intermetallic ZrCoAl5 [P4/mmm] by DFT (r2SCAN) → average interband ε₂ between 800 and 2500 nm 19
ZrNiAl-type LaPdSn by DFT (r2SCAN) → average interband ε₂ between 800 and 2500 nm 29
intermetallic Pt2TiGa [Pmmn] by DFT (r2SCAN) → average interband ε₂ between 800 and 2500 nm 30
Y8MgS4 [I4/m] by r²SCAN+rVV10 → average interband ε₂ between 800 and 2500 nm 27